Calculated properties

calciotantite (CaTa₄O₁₁), 600 K by DFT (r2SCAN) → median mean free path of heat-carrying phonons 10 nm, median heat-carrier speed 2.8 km s⁻¹, median τ of heat-carrying phonons 2.4 ps
double perovskite tricalcium tungstate, 300 K by DFT (r2SCAN) → median mean free path of heat-carrying phonons 18 nm, median heat-carrier speed 3.1 km s⁻¹, median τ of heat-carrying phonons 4.4 ps
InAl4S7 (space group Pmn21), at 300 K by DFT (r2SCAN) → median mean free path of heat-carrying phonons 89 nm, median heat-carrier speed 2.1 km s⁻¹, median τ of heat-carrying phonons 37 ps
ilmenite-type manganese metastannate, 300 K by r²SCAN+U → median mean free path of heat-carrying phonons 58 nm, median heat-carrier speed 3.1 km s⁻¹, median τ of heat-carrying phonons 16 ps
spinel CaY₂S₄, 600 K by r²SCAN+rVV10 → median mean free path of heat-carrying phonons 28 nm, median heat-carrier speed 2.5 km s⁻¹, median τ of heat-carrying phonons 8.6 ps
lanthanum iodide (LaI₃) (space group Cmcm), 600 K by r²SCAN+rVV10 → median mean free path of heat-carrying phonons 5.9 nm, median heat-carrier speed 1.3 km s⁻¹, median τ of heat-carrying phonons 4.4 ps
palladseite (Pd₁₇Se₁₅), 300 K by DFT (r2SCAN) → median mean free path of heat-carrying phonons 54 nm, median heat-carrier speed 1.9 km s⁻¹, median τ of heat-carrying phonons 23 ps
NiGeTeO₆ (space group P3̄1c), 600 K by r²SCAN+U → median mean free path of heat-carrying phonons 24 nm, median heat-carrier speed 3.5 km s⁻¹, median τ of heat-carrying phonons 6.0 ps
CaFeO₂Cl (space group C2/m), 300 K by r²SCAN+U → median mean free path of heat-carrying phonons 20 nm, median heat-carrier speed 2.9 km s⁻¹, median τ of heat-carrying phonons 6.3 ps
Ba₃Se₂S (space group C2/c), 300 K by r²SCAN+rVV10 → median mean free path of heat-carrying phonons 42 nm, median heat-carrier speed 1.8 km s⁻¹, median τ of heat-carrying phonons 20 ps
BaCu₄TiO(PO₄)₄ (space group P42₁2), 300 K by DFT (r2SCAN) → median mean free path of heat-carrying phonons 21 nm, median heat-carrier speed 2.3 km s⁻¹, median τ of heat-carrying phonons 9.3 ps
epsilon-Cu3Sn (space group Pmmn), at 300 K by DFT (r2SCAN) → median mean free path of heat-carrying phonons 6.6 nm, median heat-carrier speed 1.9 km s⁻¹, median τ of heat-carrying phonons 3.2 ps
KYbSiS4 (space group P21), at 600 K by DFT (r2SCAN) → median mean free path of heat-carrying phonons 12 nm, median heat-carrier speed 2.1 km s⁻¹, median τ of heat-carrying phonons 4.6 ps
Ge₂O₃ (space group R3̄), 300 K by r²SCAN+rVV10 → median mean free path of heat-carrying phonons 200 nm, median heat-carrier speed 3.8 km s⁻¹, median τ of heat-carrying phonons 51 ps
EuFeTeO₆ (space group P3̄1c), 600 K by r²SCAN+U → median mean free path of heat-carrying phonons 9.8 nm, median heat-carrier speed 2.8 km s⁻¹, median τ of heat-carrying phonons 3.4 ps
Ba₂MnSe₃ (space group Pnma), 600 K by r²SCAN+rVV10 → median mean free path of heat-carrying phonons 11 nm, median heat-carrier speed 1.8 km s⁻¹, median τ of heat-carrying phonons 6.1 ps
Ag₂Mg₂TeO₆ (space group C2/m), 600 K by DFT (r2SCAN) → median mean free path of heat-carrying phonons 28 nm, median heat-carrier speed 3.6 km s⁻¹, median τ of heat-carrying phonons 11 ps
cubic perovskite barium ruthenate, 300 K by DFT (r2SCAN) → median mean free path of heat-carrying phonons 14 nm, median heat-carrier speed 3.2 km s⁻¹, median τ of heat-carrying phonons 5.8 ps
ZnCoPdO₄ (space group Imma), 300 K by r²SCAN+U → median mean free path of heat-carrying phonons 130 nm, median heat-carrier speed 3.1 km s⁻¹, median τ of heat-carrying phonons 38 ps
Y₂VO₄(PO₄) (space group I4̄m2), 300 K by DFT (r2SCAN) → median mean free path of heat-carrying phonons 31 nm, median heat-carrier speed 3.6 km s⁻¹, median τ of heat-carrying phonons 8.0 ps
LaNiBi (space group F4̄3m), 300 K by DFT (r2SCAN) → median mean free path of heat-carrying phonons 12 nm, median heat-carrier speed 2.1 km s⁻¹, median τ of heat-carrying phonons 6.1 ps
Ba₂(C₃O₃N₃)(OCN) (space group P1̄), 300 K by DFT (r2SCAN) → median mean free path of heat-carrying phonons 15 nm, median heat-carrier speed 2.3 km s⁻¹, median τ of heat-carrying phonons 4.9 ps
BaCa₂MgSi₂O₈ (space group P3̄), 600 K by DFT (r2SCAN) → median mean free path of heat-carrying phonons 2.7 nm, median heat-carrier speed 2.7 km s⁻¹, median τ of heat-carrying phonons 1.3 ps
LaScS₃ (space group Pnma), 600 K by DFT (r2SCAN) → median mean free path of heat-carrying phonons 12 nm, median heat-carrier speed 2.5 km s⁻¹, median τ of heat-carrying phonons 5.5 ps
CoMn₄O₈ (space group C2/m), 600 K by r²SCAN+U → median mean free path of heat-carrying phonons 11 nm, median heat-carrier speed 3.8 km s⁻¹, median τ of heat-carrying phonons 2.4 ps
Na₅PaS₅ (space group C2/m), 300 K by DFT (r2SCAN) → median mean free path of heat-carrying phonons 25 nm, median heat-carrier speed 2.2 km s⁻¹, median τ of heat-carrying phonons 10 ps
boron thiophosphate (BPS₄) (space group I222), 300 K by r²SCAN+rVV10 → median mean free path of heat-carrying phonons 27 nm, median heat-carrier speed 6.9 km s⁻¹, median τ of heat-carrying phonons 4.2 ps
Sr₂SnO₂Se₂ (space group C2/m), 600 K by DFT (r2SCAN) → median mean free path of heat-carrying phonons 8.8 nm, median heat-carrier speed 2.2 km s⁻¹, median τ of heat-carrying phonons 3.8 ps
BiIn2TaO8 (space group Cmmm), at 300 K by DFT (r2SCAN) → median mean free path of heat-carrying phonons 32 nm, median heat-carrier speed 2.9 km s⁻¹, median τ of heat-carrying phonons 9.7 ps
Au₃AsS₃ (space group R3c), 300 K by DFT (r2SCAN) → median mean free path of heat-carrying phonons 7.5 nm, median heat-carrier speed 0.86 km s⁻¹, median τ of heat-carrying phonons 10 ps
MnPS₄ (space group C2/m), 600 K by r²SCAN+rVV10 → median mean free path of heat-carrying phonons 22 nm, median heat-carrier speed 3.9 km s⁻¹, median τ of heat-carrying phonons 4.8 ps
palladium selenite (PdSeO₃) (space group C2/m), 600 K by r²SCAN+rVV10 → median mean free path of heat-carrying phonons 7.8 nm, median heat-carrier speed 2.1 km s⁻¹, median τ of heat-carrying phonons 3.1 ps